First-principles data

When Ti4RuPd in P4/mmm (-2% biaxial strain in the (001) plane) is calculated with HISS (remark: doubtful: the average over energy may be far from the value at the Fermi level itself, and can even change the other way), the electronic DOS in a window of about ±0.2 eV centered on the Fermi energy is 0.558 states/eV per atom. We ran HISS on Ta2Si in I4/mcm (-1.2% uniaxial strain along [100]) and found that its electronic DOS in a window of about ±0.2 eV centered on the Fermi energy is 0.342 states/eV per atom, its energy relative to the unstrained structure is 2.034 meV atom⁻¹ and its uniaxial normal stress (compression negative) is -3.221 GPa. We ran DFT-PBEsol on SnTaGe2 in Pmc2_1 and found that its electronic DOS in a window of about ±0.2 eV centered on the Fermi energy is 0.532 states/eV per atom. When Pt3In in Cmmm is calculated with DFT (LDA), the electronic DOS in a window of about ±0.2 eV centered on the Fermi energy is 0.636 states/eV per atom, the mean magnitude of the group velocity on the Fermi surface is 4.224 10⁵ m/s and the energy difference ΔE with respect to the Pm-3m phase is 86.15 meV atom⁻¹.